DFT results

RbIrS₂ [R3̄m] was studied in r2SCAN, where its formation energy equals -0.84 eV per atom.

LaBi₂Sb₂ [Cmcm] was studied in LDA (remark: doubtful: it includes the strain energy of another functional's geometry), where its formation energy equals -0.49 eV per atom.

NaPbBrF2 [P4mm] was studied in r2SCAN, where its formation energy equals -2.29 eV per atom.

TiCu₂Sb [P4/mmm] was studied in BLYP, where its formation energy equals -0.06 eV per atom.

Within r2SCAN, KSmP₂S₆ [P2₁] is found to have a formation energy of -1.15 eV per atom.

triclinic bismuth tantalate was studied in MACE-MPA-0 (machine-learned potential), where its formation energy equals -2.43 eV per atom.

cubic lead scandium tantalate was studied in r2SCAN, where its formation energy equals -2.57 eV per atom.

Within OFR2, MoPd [Pm3̄m] is found to have a formation energy of 0.49 eV per atom.

Within rSCAN, Ge₆SSeTe₄ [P3m1] (remark: doubtful: it includes the strain energy of another functional's geometry) is found to have a formation energy of -0.06 eV per atom.

K2ZnCr4O14·2H2O [P-1] was studied in r2SCAN+rVV10, where its formation energy equals -1.73 eV per atom.

PtP₂ (platinum diphosphide) [R3̄m] was studied in r2SCAN+D4, where its formation energy equals -0.53 eV per atom.

Within r2SCAN+D4, Cd₃Al₂GaAs₃Se₃ [Cm] (remark: doubtful: it includes the strain energy of another functional's geometry) is found to have a formation energy of -0.62 eV per atom.

CaC2 [P42/mnm] was studied in r2SCAN, where its formation energy equals 0.02 eV per atom. In the lab, CaC2 (C11, I4/mmm) shows a formation enthalpy of -59.8 kJ/mol (298 K).

Within r2SCAN, FeRhPtGa [I-4m2] is found to have a formation energy of -0.53 eV per atom.

Within SevenNet-l3i5 (machine-learned potential), MnRhCoGa [F4̄3m] is found to have a formation energy of -0.36 eV per atom.

LaCu₂Si₂ [I4/mmm] was studied in r2SCAN, where its formation energy equals -0.62 eV per atom.

Within r2SCAN, Sc₁₁Ni₄Al₉ [Cmmm] is found to have a formation energy of -0.57 eV per atom.

Within r2SCAN, MnNi₂InN [P4/mmm] (remark: doubtful) is found to have a formation energy of -0.23 eV per atom.

Within r2SCAN, Pd₂CuAg₅ [Pbam] is found to have a formation energy of -0.04 eV per atom.

Within HSE06, GeSiCSn [P4̄m2] is found to have a formation energy of 0.55 eV per atom.

ZrMn₂FeIr₄Ga₂ [P4/mmm] was studied in r2SCAN, where its formation energy equals -0.45 eV per atom.

Within r2SCAN, U₃Co₄Ge₇ [I4/mmm] is found to have a formation energy of -0.37 eV per atom.

Nd₂AlO₃ [Immm] was studied in PBEsol, where its formation energy equals -2.64 eV per atom.

Within HSE06, BiNb₇Mo₄O₃₂ [P1] is found to have a formation energy of -2.25 eV per atom.

Within r2SCAN+rVV10, Ba3Pd2P2 [Immm] is found to have a formation energy of -1.02 eV per atom.

Within r2SCAN, TbNiSb2 [P4/nmm] is found to have a formation energy of -0.77 eV per atom.

Within r2SCAN, Cd₄SSe₃ [Pmn2₁] is found to have a formation energy of -0.78 eV per atom.

Na3Ta3WN8 [R-3m] was studied in r2SCAN, where its formation energy equals -0.92 eV per atom.

BaPdAsO₆ [P312] was studied in SevenNet-0 (machine-learned potential), where its formation energy equals -1.35 eV per atom.

MnHf₄N₅ [I4/m] was studied in r2SCAN, where its formation energy equals -1.68 eV per atom.

SrCu₂Au₄ [I4/mmm] was studied in r2SCAN, where its formation energy equals -0.31 eV per atom.

Within r2SCAN, TiIrBe₂ [Fm3̄m] is found to have a formation energy of -0.60 eV per atom.